Simulation summary

With DFT (PBEsol), we obtain for A15 Nb3Al [Pm-3n] a conventional cell volume (Z = 2) of 136.1 Å³ and a volume per atom of 17.01 Å³.